Formula & Symmetry & Case & Functional & Remark & Result \\
\hline
LiCrTcO4 & Imm2 & transition: Néel & r2SCAN+U fit to orders & - & Weiss temperature θ from a fit to spin-configuration energies -410 K \\
K$_2$PdAs$_2$ & Cmcm, orthorhombic & - & r2SCAN+rVV10 & - & average volume per atom 27.4 Å^3/atom \\
KNiSe2 & R-3m & - & r2SCAN meta-GGA & - & E$_f$ -0.65 eV/atom \\
SrAlGeH & P3m1, trigonal & temperature: 300, bands: hse06, carriers: holes, doping: 19 & AMSET without the carriers' screening of phonons (r2SCAN's bands fitted to HSE06's, with spin-orbit coupling) & - & S (AMSET, p = 10¹⁹ cm⁻³, T = 300 K) 245 μV/K; (S²σ)_max for hole doping (AMSET, T = 300 K) 8.2 μW/(cm K²); maximum p-type thermoelectric figure of merit at 300 K (assumed κ$_L$) 0.19 \\
L12 LuAl$_3$ & - & - & r2SCAN meta-GGA & - & λ$_{ep}$ 0.244; mean free path l$_e$ of conduction electrons at 300 K 20.47 nm \\
BaAu$_2$Se$_2$ & C2/m, monoclinic & - & r2SCAN meta-GGA & - & calculated energy gap 1.16 eV \\
SmRuSi & P4/nmm, tetragonal & - & LDA (VWN) & - & density of states within about 0.2 eV of the Fermi energy 4.420 states/eV per atom; DOS spin polarization near E$_F$ 91.19 %; highest spin moment of any atom 5.636 μ_B \\
ordered Hf$_{0.75}$Zr$_{0.25}$C & Pm-3m, cubic & - & r2SCAN meta-GGA & doubtful: it includes the strain energy of another functional's geometry & formation energy referenced to the Fm-3m phases of ZrC and HfC 2.309 meV/atom \\
ScAg$_2$ & I4/mmm, tetragonal & using the ScCu$_2$ cell parameters & DFT (PBE) & - & density of states within about 0.2 eV of the Fermi energy 0.331 states/eV per atom; Fermi-surface average of v$_F$ 5.655 10⁵ m/s \\
Bi3SbTe6 & C2/m & - & PBE+D3(BJ) & - & average volume per atom 33.1 Å^3/atom \\
NaC4N3 & R-3c & - & r2SCAN meta-GGA & - & calculated energy gap 3.87 eV \\
HfReSi & P-62m, hexagonal & - & r2SCAN+rVV10 & - & total magnetic moment per atom 0.00 Bohr magnetons per atom \\